First-principles data

Compound; Symmetry; Functional; Result
MgAg4Zn4; I4/mmm, No. 139; r2SCAN; "energy above hull (E_hull) 32 meV/atom; atomization energy per atom 2.18 eV/atom; electronic density of states at the Fermi level N(EF) 0.25 per eV per atom; band value of the electronic specific heat coefficient 5.22 mJ/(mol K²); mass per unit volume 8.30 g/cc"
Sr7Al10; R-3m, No. 166; r2SCAN; "energy above hull (E_hull) 0.0 meV/atom; atomization energy per atom 3.14 eV/atom; electronic density of states at the Fermi level N(EF) 0.32 per eV per atom; band value of the electronic specific heat coefficient 12.9 mJ/(mol K²); mass per unit volume 3.12 g/cc"
V5Ru; Cmmm, No. 65; r2SCAN; "energy above hull (E_hull) 10 meV/atom; atomization energy per atom 5.19 eV/atom; electronic density of states at the Fermi level N(EF) 0.96 per eV per atom; band value of the electronic specific heat coefficient 13.56 mJ/(mol K²); mass per unit volume 7.48 g/cc"
InGa3; Fm-3m; r2SCAN; "energy above hull (E_hull) 166 meV/atom; atomization energy per atom 2.56 eV/atom; electronic density of states at the Fermi level N(EF) 0.38 per eV per atom; band value of the electronic specific heat coefficient 3.56 mJ/(mol K²); mass per unit volume 6.61 g/cc"
ordered Sc2CSe0.5S0.5; P-6m2, No. 187; r2SCAN; "energy above hull (E_hull) 5 meV/atom; atomization energy per atom 6.07 eV/atom; electronic density of states at the Fermi level N(EF) 0.04 per eV per atom; band value of the electronic specific heat coefficient 0.40 mJ/(mol K²); mass per unit volume 4.12 g/cc"
RhPd4Pt3; Pmm2, No. 25; r2SCAN; "energy above hull (E_hull) 20 meV/atom; atomization energy per atom 4.87 eV/atom; electronic density of states at the Fermi level N(EF) 1.29 per eV per atom; band value of the electronic specific heat coefficient 24.40 mJ/(mol K²); mass per unit volume 15.45 g/cc; formation energy with SOC -0.016 eV/atom"
TiV4Al; Cmmm, No. 65; r2SCAN; "energy above hull (E_hull) 62 meV/atom; atomization energy per atom 4.62 eV/atom; electronic density of states at the Fermi level N(EF) 0.75 per eV per atom; band value of the electronic specific heat coefficient 10.68 mJ/(mol K²); mass per unit volume 5.21 g/cc"
La2MgCo5B2; P4/mbm, No. 127; r2SCAN; "energy above hull (E_hull) 222 meV/atom; atomization energy per atom 4.59 eV/atom; electronic density of states at the Fermi level N(EF) 0.29 per eV per atom; band value of the electronic specific heat coefficient 6.9 mJ/(mol K²); mass per unit volume 7.26 g/cc"
LaScRhSi2; I-4m2; r2SCAN; "energy above hull (E_hull) 72 meV/atom; atomization energy per atom 5.50 eV/atom; electronic density of states at the Fermi level N(EF) 0.52 per eV per atom; band value of the electronic specific heat coefficient 6.20 mJ/(mol K²); mass per unit volume 5.81 g/cc"
Ca3Au2Si3; Cmcm; r2SCAN; "energy above hull (E_hull) 39 meV/atom; atomization energy per atom 4.08 eV/atom; electronic density of states at the Fermi level N(EF) 0.34 per eV per atom; band value of the electronic specific heat coefficient 6.40 mJ/(mol K²); mass per unit volume 5.61 g/cc; formation energy with SOC -0.708 eV/atom"
ZrCo3As2; C2/m; r2SCAN; "energy above hull (E_hull) 52 meV/atom; atomization energy per atom 4.73 eV/atom; electronic density of states at the Fermi level N(EF) 0.38 per eV per atom; band value of the electronic specific heat coefficient 5.34 mJ/(mol K²); mass per unit volume 8.51 g/cc"
ZrTiGa; P4/nmm, No. 129; r2SCAN; "energy above hull (E_hull) 0.0 meV/atom; atomization energy per atom 4.94 eV/atom; electronic density of states at the Fermi level N(EF) 0.66 per eV per atom; band value of the electronic specific heat coefficient 4.65 mJ/(mol K²); mass per unit volume 6.18 g/cc"
SrLaTeSe; R3m; r2SCAN+rVV10; "energy above hull (E_hull) 79 meV/atom; atomization energy per atom 4.92 eV/atom; electronic density of states at the Fermi level N(EF) 0.48 per eV per atom; band value of the electronic specific heat coefficient 4.48 mJ/(mol K²); mass per unit volume 5.64 g/cc; formation energy with SOC -2.074 eV/atom"
Ca3Al2Si4; C2/m; r2SCAN; "energy above hull (E_hull) 27 meV/atom; atomization energy per atom 4.01 eV/atom; electronic density of states at the Fermi level N(EF) 0.06 per eV per atom; band value of the electronic specific heat coefficient 1.26 mJ/(mol K²); mass per unit volume 2.48 g/cc"
La4AsP2Se; P2/m, No. 10; r2SCAN+rVV10; "energy above hull (E_hull) 0.0 meV/atom; atomization energy per atom 5.72 eV/atom; electronic density of states at the Fermi level N(EF) 0.25 per eV per atom; band value of the electronic specific heat coefficient 4.72 mJ/(mol K²); mass per unit volume 5.69 g/cc"
Co3Rh2; C2/m, No. 12; r2SCAN; "energy above hull (E_hull) 49 meV/atom; atomization energy per atom 4.99 eV/atom; electronic density of states at the Fermi level N(EF) 0.85 per eV per atom; band value of the electronic specific heat coefficient 9.95 mJ/(mol K²); mass per unit volume 10.25 g/cc"
La2RuCu; Fm-3m; r2SCAN; "energy above hull (E_hull) 103 meV/atom; atomization energy per atom 4.67 eV/atom; electronic density of states at the Fermi level N(EF) 0.66 per eV per atom; band value of the electronic specific heat coefficient 6.20 mJ/(mol K²); mass per unit volume 7.97 g/cc"
Pt2AgGa2; P4/mbm, No. 127; r2SCAN; "energy above hull (E_hull) 54 meV/atom; atomization energy per atom 4.49 eV/atom; electronic density of states at the Fermi level N(EF) 0.21 per eV per atom; band value of the electronic specific heat coefficient 2.45 mJ/(mol K²); mass per unit volume 13.45 g/cc; formation energy with SOC -0.486 eV/atom"
LiAg2CuCl6; P1, No. 1; r2SCAN; "energy above hull (E_hull) 42 meV/atom; atomization energy per atom 2.80 eV/atom; electronic density of states at the Fermi level N(EF) 0.08 per eV per atom; band value of the electronic specific heat coefficient 2.0 mJ/(mol K²); mass per unit volume 3.78 g/cc"
V4NiGa; Cmmm, No. 65; r2SCAN; "energy above hull (E_hull) 10 meV/atom; atomization energy per atom 4.61 eV/atom; electronic density of states at the Fermi level N(EF) 0.62 per eV per atom; band value of the electronic specific heat coefficient 8.76 mJ/(mol K²); mass per unit volume 7.19 g/cc"
RhPd8; I4/mmm, No. 139; r2SCAN; "energy above hull (E_hull) 24 meV/atom; atomization energy per atom 4.23 eV/atom; electronic density of states at the Fermi level N(EF) 1.22 per eV per atom; band value of the electronic specific heat coefficient 25.92 mJ/(mol K²); mass per unit volume 11.82 g/cc"
Sc6NiPd5; Immm, No. 71; r2SCAN; "energy above hull (E_hull) 5 meV/atom; atomization energy per atom 4.94 eV/atom; electronic density of states at the Fermi level N(EF) 0.60 per eV per atom; band value of the electronic specific heat coefficient 17.0 mJ/(mol K²); mass per unit volume 6.80 g/cc"
Zr4Ru7P6; Im-3m, No. 229; r2SCAN; "energy above hull (E_hull) 40 meV/atom; atomization energy per atom 6.14 eV/atom; electronic density of states at the Fermi level N(EF) 0.35 per eV per atom; band value of the electronic specific heat coefficient 13.9 mJ/(mol K²); mass per unit volume 8.35 g/cc"
Zr3Rh4Si4; Immm, No. 71; r2SCAN; "energy above hull (E_hull) 14 meV/atom; atomization energy per atom 6.32 eV/atom; electronic density of states at the Fermi level N(EF) 0.51 per eV per atom; band value of the electronic specific heat coefficient 13.2 mJ/(mol K²); mass per unit volume 7.71 g/cc"